| crystal | symmetry | system | functional | result |
|---|---|---|---|---|
| Rb₄SiCN₄ | #12 | - | r2SCAN meta-GGA | lowest optical phonon at the zone centre (negative if imaginary) 48.75 cm⁻¹; mean electronic relative permittivity 2.907; long-wavelength refractive index (mean over directions) 1.705 |
| CsRbSc2O4 | P-6m2 | - | MACE-MPA-0 (machine-learned potential) | lowest optical phonon at the zone centre (negative if imaginary) 50.98 cm⁻¹ |
| B11 TiCu | - | -2.4% equibiaxial strain in (100) | PET-OMAD-S (machine-learned potential) | lowest optical phonon at the zone centre (negative if imaginary) 174.3 cm⁻¹ |
| C₂HgN₂ | #122 | 2 GPa | PET-OMAD-S+D3(BJ) (machine-learned potential) | lowest optical phonon at the zone centre (negative if imaginary) 35.86 cm⁻¹ |